DFT results

At the PBEsol+DMFT level, BaNi2Sb2 (space group I4/mmm) shows a Sommerfeld constant of 7.565 mJ/(mol K²).

At the r²SCAN level, AgGaGeO4 (space group No. 82) shows a CV at 50 K of 35.7 J/(mol K), a CV at 100 K of 68.6 J/(mol K), a CV at 200 K of 109.2 J/(mol K), a CV at 298 K of 132.3 J/(mol K), a CV at 600 K of 160.3 J/(mol K) and a CV at 1000 K of 168.7 J/(mol K).

According to r²SCAN, Hf5Sn2 (space group No. 63) has a distance to the convex hull of 39 meV/atom, an E_coh per atom of 5.77 eV atom⁻¹, a DOS(EF) of 0.55 per eV per atom, a Sommerfeld parameter γ from the bare DOS at EF of 9.10 mJ/(mol K²), a D_calc of 11.96 g cm⁻³ and a formation energy per atom including spin-orbit coupling of -0.293 eV atom⁻¹.

According to r²SCAN, LaRh2Bi (space group No. 166) has a distance to the convex hull of 111 meV/atom, an E_coh per atom of 4.84 eV atom⁻¹, a DOS(EF) of 0.70 per eV per atom, a Sommerfeld parameter γ from the bare DOS at EF of 6.60 mJ/(mol K²), a D_calc of 10.25 g cm⁻³ and a formation energy per atom including spin-orbit coupling of -0.534 eV atom⁻¹.

At the PBEsol+DMFT level, the (100) surface of Ir5Co4 (space group I4/mmm) (7.8 Å film) (remark: not the ground state) shows a Sommerfeld constant of 121.23 mJ/(mol K²).

According to r²SCAN+U+rVV10, Rb3LiV2Cl9 (space group No. 12) has a distance to the convex hull of 28 meV/atom, a DOS(EF) of 0.26 per eV per atom, a Sommerfeld parameter γ from the bare DOS at EF of 9.2 mJ/(mol K²) and a D_calc of 3.15 g cm⁻³.

At the r²SCAN level, WIr5Al4 (space group No. 123) shows a distance to the convex hull of 24 meV/atom, an E_coh per atom of 6.66 eV atom⁻¹, a DOS(EF) of 0.21 per eV per atom, a Sommerfeld parameter γ from the bare DOS at EF of 5.1 mJ/(mol K²), a D_calc of 15.22 g cm⁻³ and a formation energy per atom including spin-orbit coupling of -0.840 eV atom⁻¹.

According to r²SCAN+rVV10, Ba2GaSnP (space group No. 11) has a distance to the convex hull of 10 meV/atom, an E_coh per atom of 3.84 eV atom⁻¹, a DOS(EF) of 0.03 per eV per atom, a Sommerfeld parameter γ from the bare DOS at EF of 0.35 mJ/(mol K²), a D_calc of 4.77 g cm⁻³ and a formation energy per atom including spin-orbit coupling of -0.938 eV atom⁻¹.

At the r²SCAN level, Sc4Ni2PdAu (space group No. 166) shows a distance to the convex hull of 34 meV/atom, an E_coh per atom of 4.76 eV atom⁻¹, a DOS(EF) of 0.62 per eV per atom, a Sommerfeld parameter γ from the bare DOS at EF of 11.76 mJ/(mol K²), a D_calc of 7.24 g cm⁻³ and a formation energy per atom including spin-orbit coupling of -0.656 eV atom⁻¹.

According to r²SCAN, CaSc4Pt5 (space group No. 123) has a distance to the convex hull of 1 meV/atom, an E_coh per atom of 5.92 eV atom⁻¹, a DOS(EF) of 0.48 per eV per atom, a Sommerfeld parameter γ from the bare DOS at EF of 11.3 mJ/(mol K²), a D_calc of 10.79 g cm⁻³ and a formation energy per atom including spin-orbit coupling of -1.223 eV atom⁻¹.

According to r²SCAN, NiPt9Sn2 (space group No. 123) has a distance to the convex hull of 31 meV/atom, an E_coh per atom of 5.46 eV atom⁻¹, a DOS(EF) of 0.62 per eV per atom, a Sommerfeld parameter γ from the bare DOS at EF of 17.4 mJ/(mol K²), a D_calc of 18.07 g cm⁻³ and a formation energy per atom including spin-orbit coupling of -0.237 eV atom⁻¹.

At the PBEsol+DMFT level, Ni5Si(010) surface (space group No. 65) (5.1 Å film) shows a Sommerfeld constant of 58.308 mJ/(mol K²).

According to r²SCAN, Rh7Al (space group Fm-3m) has a distance to the convex hull of 8 meV/atom, an E_coh per atom of 5.49 eV atom⁻¹, a DOS(EF) of 0.88 per eV per atom, a Sommerfeld parameter γ from the bare DOS at EF of 16.64 mJ/(mol K²) and a D_calc of 11.35 g cm⁻³.

At the r²SCAN level, SrPdSn3 (space group No. 107) shows a Cp(300 K) of 126.0 J/(mol K), a specific heat capacity at 300 K of 0.229 J g⁻¹ K⁻¹ and an electronic specific heat Cel of 1.0 J/(mol K).

At the r²SCAN level, MnAu14Al (space group No. 123) shows a distance to the convex hull of 22 meV/atom, an E_coh per atom of 3.53 eV atom⁻¹, a DOS(EF) of 0.31 per eV per atom, a Sommerfeld parameter γ from the bare DOS at EF of 11.7 mJ/(mol K²), a D_calc of 17.12 g cm⁻³ and a formation energy per atom including spin-orbit coupling of -0.112 eV atom⁻¹.

According to PBEsol+DMFT, cubic perovskite CaNbO3 (space group No. 221) has a Sommerfeld constant of 3.875 mJ/(mol K²).

At the r²SCAN+rVV10 level, Ta2PtS6 (space group No. 12) shows a distance to the convex hull of 0.0 meV/atom, an E_coh per atom of 5.58 eV atom⁻¹, a DOS(EF) of 0.11 per eV per atom, a Sommerfeld parameter γ from the bare DOS at EF of 2.43 mJ/(mol K²), a D_calc of 7.10 g cm⁻³ and a formation energy per atom including spin-orbit coupling of -0.985 eV atom⁻¹.

According to r²SCAN, InAlSn2 (space group No. 123) has a distance to the convex hull of 199 meV/atom, an E_coh per atom of 2.93 eV atom⁻¹, a DOS(EF) of 0.43 per eV per atom, a Sommerfeld parameter γ from the bare DOS at EF of 4.08 mJ/(mol K²), a D_calc of 6.41 g cm⁻³ and a formation energy per atom including spin-orbit coupling of 0.203 eV atom⁻¹.

According to r²SCAN, BaPd5Bi3 (space group No. 63) has a distance to the convex hull of 31 meV/atom, an E_coh per atom of 3.73 eV atom⁻¹, a DOS(EF) of 0.43 per eV per atom, a Sommerfeld parameter γ from the bare DOS at EF of 9.18 mJ/(mol K²), a D_calc of 10.22 g cm⁻³ and a formation energy per atom including spin-orbit coupling of -0.411 eV atom⁻¹.

At the a learned potential, quasi-harmonic to first order, at constant pressure, without any electrons' part, on a structure that the potential relaxed and DFT didn't level, Hg2CdS3 (space group No. 9) shows a heat capacity at constant pressure at 300 K by a learned potential of 139.2 J/(mol K).

According to PBEsol+DMFT, the (110) surface of ZrRuFeSn (space group F-43m) (4.4 Å film) has a Sommerfeld constant of 49.04 mJ/(mol K²).

According to r²SCAN+U+rVV10, vacancy-ordered double perovskite cesium hexachlorotungstate(IV) (Cs2WCl6) (space group No. 225) has a 50 K vibrational entropy of 68.4 J/(mol K), a 100 K vibrational entropy of 157.5 J/(mol K), a 200 K vibrational entropy of 283.5 J/(mol K), a 298 K vibrational entropy of 366.3 J/(mol K), a 600 K vibrational entropy of 519.3 J/(mol K) and a 1000 K vibrational entropy of 632.7 J/(mol K).

At the PBEsol+DMFT level, Co3CuPtNi3 (space group Fmmm) shows a Sommerfeld constant of 194.72 mJ/(mol K²).

According to PBEsol, Sr4H5F3 (space group No. 215) has a mean clamped-ion dielectric constant of 3.078, an orientation-averaged linear thermal expansion coefficient αL(300 K) of 15.73 ppm/°C, an overall Grueneisen parameter (T = 300 K) of 1.358, a constant-pressure heat capacity at 300 K of 206.8 J/(mol K), a third-law entropy at 298.15 K of 244.3 J/(mol K) and a directionally averaged long-wavelength refractive index of 1.754.